Computed values

[r²SCAN+U] Fe9O10 (P-1), (10-3) surface: E_ads(H2O) on a metal or metalloid ion = -0.69 eV, E_ads(NH3) on a metal or metalloid ion = -0.78 eV, ΔΔE_ads(H2O − NH3) at a metal/metalloid ion site = 0.09 eV
[r²SCAN] CaCo2O4 (Pnma): r2SCAN band gap without spin-orbit coupling = 1.29 eV
[HSE06] cadmium tellurate (P2/c, monoclinic): theoretical electronic band gap = 2.32 eV
[r²SCAN+U] Fe2Ni6O9 (P-31m, trigonal): volumetric mass density = 6.15 g/cm³, energy relative to the most stable decomposition products = 48 meV atom⁻¹
[r²SCAN+rVV10 with HSE06 band edges] Fe(110)/BaO-terminated BaTiO3(001): electron injection barrier = 0.17 eV
[OFR2] CrIr6Ta (P4/mmm, tetragonal): mean density of states in a window of roughly ±0.2 eV centred on EF = 0.636 states/eV per atom, spin polarization near the Fermi level = 34.35 %, maximum spin magnetic moment on a single atom = 1.993 μ_B
[r²SCAN+rVV10] rhenium oxide tetrafluoride (100) (C2/c, monoclinic), top layer 2 F, then OF: F surface-atom displacement along the outward normal, referenced to the slab center = 0.01 Å
[r²SCAN] BaInRh (Pnma, orthorhombic): E_form = -0.48 eV per atom